Simulation summary

We ran PBE on Mn₃GeO₄ (Cm) (remark: another spin order may be lower) and found that its net moment m per formula unit is 13.65 μB.

We ran LDA+U on TiCrI₆ (R3) (remark: another spin order may be lower) and found that its total spin moment is 4.0 μB per formula unit.

We ran r2SCAN on Li3Ta3O8 (R-3m) and found that its magnetic moment is 0.00 μB per formula unit.

We ran rVV10 on monoclinic chromium(III) chloride (remark: in its own antiferromagnetic order) and found that its net moment per formula unit is 0.00 μB.